Computed values

Q: What does PET-OMAD-S (machine-learned potential) give for MgSnTe2 (magnesium tin telluride) [R-3m]?
A: The cell volume V (hexagonal axes, 24 atoms) is 681.6 Å³ and the volume per atom is 28.40 Å³.

Q: What does HSE give for TaW2MoP4 (tantalum tungsten molybdenum phosphide) [P3m1]?
A: The volume of the conventional unit cell (Z = 1) is 116.3 Å³.